Computed values

Cs2TeI4Cl2 (I4/mmm)
functional: r2SCAN+rVV10
iodine electric field gradient (V_zz): 58.3 ×10²¹ V/m²
asymmetry parameter of the electric field gradient at I: 0.00
magnitude of the I quadrupole coupling constant: 971 MHz
maximum iodine nuclear quadrupole resonance (NQR) frequency: 291 MHz
chlorine electric field gradient (V_zz): 17.2 ×10²¹ V/m²
asymmetry parameter of the electric field gradient at Cl: 0.00

Bi4As3 (bismuth arsenide) (R-3m)
functional: DFT (PBEsol)
remark: doubtful
DOS within ~0.4 eV of E_F: 0.509 states/eV per atom

Ba2V2O5 (P4/mmm)
functional: r2SCAN meta-GGA
G: 65 GPa
elastic modulus: 167 GPa

intermetallic Ti2Ga (P63/mmc)
functional: HSE06+D3
site-resolved spin magnetic moment of Ti: 1.28 Bohr magnetons

YRh6As4 (yttrium rhodium arsenide) (P-6m2)
functional: r2SCAN meta-GGA
yttrium 4d density of states at the Fermi energy per eV per yttrium atom: 0.39
rhodium 4d density of states at the Fermi energy per eV per rhodium atom: 0.61
arsenic 4s density of states at the Fermi energy per eV per arsenic atom: 0.024
arsenic 4p density of states at the Fermi energy per eV per arsenic atom: 0.25

K2Si4O9 (P-1)
functional: r2SCAN meta-GGA
κ_L along a at 300 K (BTE, r2SCAN): 2.14 W m⁻¹ K⁻¹
κ_ph(300 K) parallel to b from the Peierls–Boltzmann equation at the r²SCAN level: 0.81 W m⁻¹ K⁻¹
κ_L,c(300 K) from DFT (r2SCAN) + phonon BTE: 1.10 W m⁻¹ K⁻¹
phonon mean free path at 50% cumulative lattice thermal conductivity at 300 K (BTE, r2SCAN): 1.8 nm
κ_L (avg., isotopically pure, 300 K, r2SCAN-BTE): 1.43 W m⁻¹ K⁻¹
four-phonon scattering rate of heat-carrying phonons normalized to their total rate at 300 K (Boltzmann equation, r2SCAN functional): 24.7 %

CsRb2Bi (Fm-3m)
functional: r2SCAN meta-GGA
r2SCAN E_g w/o SOC: 0.94 eV

ScGeSbTe4 (R3m), under biaxial strain of +3% in the (0001) plane
functional: HSE06 hybrid DFT
calculated band gap: 0.48 eV

intermetallic LaMg3Rh8 (R3m)
functional: r2SCAN meta-GGA
unscreened intraband plasma energy: 4.37 eV
lowest bare plasma energy over all polarisations: 4.11 eV
lowest-energy plasmon: 9.76 eV
−Re(ε)/Im(ε) at a wavelength of 633 nm: 0.67
total solar absorptance of an opaque surface: 30 %
T_lum (film thickness 10 nm): 21 %

C13H18N2O7 (P1)
functional: r2SCAN+SOC
SOC-induced valence-band spin splitting: 0.00 meV
conduction-electron spin splitting: 0.00 meV

Rb3Pb2CeS6 (rubidium lead cerium sulfide) (C2/m)
functional: r2SCAN+rVV10
N(E_F) including spin-orbit coupling: 0.55 per eV per atom

LaZn(110) (Pm-3m)/BaB2O4(11-20) (R3c) interface
functional: r2SCAN+rVV10
shortest interfacial contact distance: 2.48 Å
interfacial dipole energy: 2.16 eV

SrGaOsO6 (P312)
functional: r2SCAN meta-GGA
distance to the convex hull: 36 meV atom⁻¹
atomization energy per atom: 5.16 eV atom⁻¹
calculated density: 6.04 g/cm³
energy of formation including the spin-orbit interaction: -1.848 eV atom⁻¹

Sr2ScAlO5 (strontium scandium aluminum oxide) (Cmc21)
functional: r2SCAN meta-GGA
hole effective mass along the c axis: 1.9 m0
m_h* along a: 5.1 m0
hole eff. mass (b direction): 7.7 m0

LiCmSiO4 (P21/c)
functional: r2SCAN meta-GGA
distance to the convex hull: 3 meV atom⁻¹
atomization energy per atom: 6.19 eV atom⁻¹
calculated density: 6.47 g/cm³
total moment μ_tot: 0.00 μB per formula unit
energy of formation including the spin-orbit interaction: -3.123 eV atom⁻¹

intermetallic Ir3PdGa4 (P4/mmm)
functional: r2SCAN meta-GGA
nearest-neighbour Ir–Ga distance: 2.63 Å
nearest-neighbour Pd–Ga distance: 2.63 Å

Ag2GaBO4 (I-4)
functional: PBEsol+D3
frequency of the lowest Γ-point optical mode (negative values denote imaginary frequencies): 50.44 cm⁻¹

CsBrO3 (R3m)
functional: r2SCAN meta-GGA
largest linear electro-optic coefficient: 1.66 pm/V
largest EO figure of merit n³r: 6.37 pm/V
largest electro-optic n³r normalised to the permittivity along the field: 1.31 pm/V

SiAs4Se8 (F-43m), positive charge carriers (holes)
functional: HSE06+SOC
thermopower at 300 K for a doping level of 1e+18 cm⁻³: 561 uV/K
thermopower at 300 K for a doping level of 1e+19 cm⁻³: 365 uV/K
thermopower at 300 K for a doping level of 1e+20 cm⁻³: 189 uV/K
thermopower at 300 K for a doping level of 1e+21 cm⁻³: 56 uV/K

CsTiSe3 (cesium titanium selenide) (P-1)
functional: r2SCAN+rVV10
per-atom electron population of the occupied Cs(5p) states: 6.0
occupied Cs 5p band center relative to the valence band maximum: -7.99 eV
per-atom electron population of the occupied Ti(3d) states: 2.7
occupied Ti 3d band center relative to the valence band maximum: -2.10 eV
per-atom electron population of the occupied Se(4p) states: 4.6
occupied Se 4p band center relative to the valence band maximum: -2.02 eV

Nd2WO6 (neodymium tungsten oxide) (P212121)
functional: r2SCAN meta-GGA
remark: 4f levels left out
distance to the convex hull: 0.0 meV atom⁻¹
calculated density: 7.36 g/cm³
energy of formation including the spin-orbit interaction: -3.203 eV atom⁻¹
experimental value: Nd2WO6 (C2/c): formation enthalpy = -2831 kJ/mol, or -3.26 eV/atom; Nd2WO6 (monoclinic, scheelite-related, C2/c): density = 7.55 g/cm³ (single crystal, X-ray density, X-ray diffraction)

Sr6CdHf(BO3)6 (R-3), 300 K
functional: r2SCAN meta-GGA
a-axis lattice thermal conductivity of a single 100 nm grain: 1.2 W m⁻¹ K⁻¹
lattice thermal conductivity along the b axis within a single 100 nm grain: 1.2 W m⁻¹ K⁻¹
lattice contribution to the thermal conductivity along c within one grain of size 100 nm: 1.5 W m⁻¹ K⁻¹

ordered In0.6Ga0.4As (I-4m2), lattice fixed to that of In3Ga2P5
functional: HSE06 hybrid DFT
calculated band gap: 1.25 eV

Ba4AsTe2I (I4/mmm)
functional: DFT (PBEsol)
calculated lowest direct bandgap: 0.710 eV